trigonal ZrVInC [No. 164] by GGA-PBEsol → unit cell volume 124.1 Å³, number of formula units Z 2
tetragonal strontium acetylide [No. 139] by GGA-PBE → unit cell volume (6 atoms) 115.4 Å³
orthorhombic LuEu₂Rh₂Si₃ [No. 63] by PBE+U → unit cell volume (Z = 4) 680.3 Å³
monoclinic Pb₄PSbBr₂ [No. 10] by PET-OMat-S (machine-learned potential) → unit cell volume (Z = 1) 261.3 Å³, volume per atom 32.66 Å³
monoclinic CdTiSi₂O₇ [No. 5] by MACE-MPA-0 (machine-learned potential) → unit cell volume (Z = 2) 260.0 Å³, volume per atom 11.82 Å³
cubic V₆FeGe [No. 200] by AM05 → unit cell volume 100.3 Å³, number of atoms in the cell 8, volume per atom 12.54 Å³
Co5Al [P-62m] by r²SCAN (remark: doubtful) → unit cell volume 66.42 Å³, number of formula units Z 1
MgBe7 [P-6m2] by GGA-PBEsol → unit cell volume (Z = 1) 76.58 Å³
GeSi4C5 [P3m1] by GGA-PBE → unit cell volume 108.3 Å³, number of formula units Z 1
NiVGe [I4/mmm] by LDA → unit cell volume 152.2 Å³, number of formula units Z 4
hexagonal Ti₃C₂O [No. 194] by r²SCAN → unit cell volume 121.7 Å³, number of atoms in the cell 12
orthorhombic RbScF₄ [No. 63] by r²SCAN → unit cell volume (Z = 4) 425.3 Å³
hcp elemental tantalum [No. 194] by PET-OMAD-S (machine-learned potential) → unit cell volume (2 atoms) 36.29 Å³
orthorhombic tin(II) tungstate (SnWO₄) [No. 65] by r²SCAN → unit cell volume 282.0 Å³, number of atoms in the cell 24
cubic disilver sulfide (Ag₂S) [No. 225] by MACE-MPA-0 (machine-learned potential) → unit cell volume 243.4 Å³, number of atoms in the cell 12
In2Si2O7 [C2/m] by GGA-PBE → unit cell volume 275.1 Å³, number of formula units Z 2
orthorhombic LiAgTe [No. 67] by HSE → unit cell volume (Z = 4) 331.5 Å³, volume per atom 27.63 Å³
tetragonal CaHfN₂ [No. 122] by MACE-MPA-0+D3(BJ) (machine-learned potential) (remark: doubtful: it relaxed to a cell whose proportions differ from the given one's by over 8%) → unit cell volume 262.6 Å³, number of atoms in the cell 16
cubic Y₁₅Au₁₆Sb [No. 225] by r²SCAN → unit cell volume 2948 Å³, number of atoms in the cell 128
monoclinic cobalt(IV) fluoride (CoF₄) [No. 14] by PBE+U → unit cell volume 150.1 Å³, number of atoms in the cell 10
Zr3O4 [Amm2] by GGA-PBEsol → unit cell volume 161.8 Å³, number of formula units Z 2
Ni8N [P42/mnm] by r²SCAN (remark: doubtful) → unit cell volume 183.3 Å³, number of atoms in the cell 18, volume per atom 10.18 Å³
orthorhombic FeInZrSe₃ [No. 63] by r²SCAN → unit cell volume 569.8 Å³, number of formula units Z 4
YTiNO2 [I212121] by MACE-MPA-0 (machine-learned potential) → unit cell volume 237.5 Å³, number of atoms in the cell 20, volume per atom 11.87 Å³
tetragonal Zr₈Sn₃Ge [No. 107] by GGA-PBEsol → unit cell volume 517.6 Å³, number of formula units Z 2
cubic CsCu [No. 221] by SCAN → unit cell volume 77.91 Å³, number of formula units Z 1
orthorhombic Zr₂MnSi₄ [No. 63] by GGA-PBE → unit cell volume (Z = 4) 452.5 Å³, volume per atom 16.16 Å³
hexagonal Mn₂Au [No. 180] by r²SCAN → unit cell volume 283.0 Å³, number of formula units Z 6
Zn3CuS4 [P-43m] by r²SCAN → unit cell volume 151.4 Å³, number of atoms in the cell 8
orthorhombic CdHg₃Se₂S₂ [No. 35] by GGA-PBEsol → unit cell volume (16 atoms) 432.6 Å³, volume per atom 27.04 Å³
tetragonal beryllium (Be) [No. 136] by GGA-PBEsol → unit cell volume 31.83 Å³, number of atoms in the cell 4, volume per atom 7.957 Å³
trigonal Li₉Mg₂GeO₃ [No. 164] by MACE-MPA-0 (machine-learned potential) → unit cell volume 206.5 Å³, number of formula units Z 1